Computed values

Within PBEsol + spin-orbit coupling, ZrTiTe4 [P2/m, No. 10] is found to have a TCR at 300 K of 0.36 % per K, a resistivity ρ at T = 77 K of 9.8 μΩ·cm, a 300 K resistivity of a 8 nm line along the most conductive of the three axes of 65 μΩ·cm, a current-weighted average electron MFP ⟨ℓ⟩ at 300 K of 5.1 nm, a Drude scattering time τ at 300 K of 9.8 fs and an electron thermal conductivity k_e at 300 K (WF law) of 13 W/(m·K).
Sr2Au2Bi [Immm, No. 71] was studied in r²SCAN+rVV10, where its zz component of the Sr electric-field-gradient tensor in its principal axis system equals 3.48 ×10²¹ V/m², its EFG asymmetry (Sr) equals 0.17, its magnitude of C_Q(Sr) equals 25.7 MHz, its max. NQR freq. (Sr) equals 4.27 MHz, its zz component of the Bi electric-field-gradient tensor in its principal axis system equals -47.7 ×10²¹ V/m² and its EFG asymmetry (Bi) equals 0.24.